First-principles data

* BrClF₂PdRb₂ (Amm2, no. 38): PET-MAD-S 1.6+D3(BJ) (machine-learned potential) formation energy per atom -2.01 eV/atom
* cubic N₄Zr₃: r2SCAN-L formation energy per atom -1.68 eV/atom
* Br₉Cs₃Sn₂ (P3̄m1, no. 164): r2SCAN+rVV10 formation energy per atom -1.41 eV/atom
* Cu₃PtRh (C2/m, no. 12): r2SCAN formation energy per atom -0.05 eV/atom
* SrGeN2 (C2/c): r2SCAN formation energy per atom -0.73 eV/atom
* U4Zr5C9 (P-31m): r2SCAN formation energy per atom -0.68 eV/atom
* EuRh2P2 (I4/mmm): r2SCAN formation energy per atom -1.09 eV/atom
* C₂₀H₂₄Cd₂Cl₄N₂O₄ (P1̄, no. 2): r2SCAN+rVV10 formation energy per atom -0.39 eV/atom
* AuC₂N₇Sr₆ (P2₁2₁2, no. 18): r2SCAN formation energy per atom -0.87 eV/atom
* Cl₈Co₂CsPd (R3̄, no. 148): r2SCAN+U+rVV10 formation energy per atom -1.07 eV/atom
* RbScGeCl6 (P312): PBEsol formation energy per atom -1.75 eV/atom
* Ag₃Ga₂Se₆Y (I4̄, no. 82): r2SCAN formation energy per atom -0.76 eV/atom